First-principles data

LaAgSb2 (space group P4/nmm) by BLYP => volume 29 Å³ per atom
junction between LaAl0.5In0.5O3 and Ba0.5Pb0.5Sn0.25Ti0.75O3, (001) orientation, at the in-plane lattice constant of SrTiO3 by a dielectric-dependent hybrid + SOC => hole barrier from the first layer into the second -0.987 eV, theoretical first layer's gap 6.431 eV, theoretical second layer's gap 2.734 eV
Co2Al5 (space group P6_3/mmc, No. 194), (0001) facet, terminated by half a plane of Al over 3 Al by r2SCAN => work function 3.7 eV
SnHg3Se2Te2 (space group Fmm2, No. 42) by LDA => lowest optical phonon at the zone centre (negative if imaginary) 29.73 cm⁻¹
Sr2CeRhO6 (space group P2_1/c, No. 14) by HSE06 => theoretical band gap 1.6 eV
Ca3ZrPd4 (space group P4/mmm, No. 123) by r2SCAN => nearest neighbours (Zr–Pd) 2.82 Å, nearest neighbours (Ca–Pd) 3.01 Å
a-WO3, As-for-W substitution, avg. over sites by HSE06 (remark: this method failed its lab check; a learned potential made the glass; often metastable) => transition level above valence band (-1/-2) 3.61 eV, transition level below conduction band (-1/-2) 0.16 eV
Rb3Np3ZrS8 (space group R-3m) by HSE06 => theoretical band gap 0.9 eV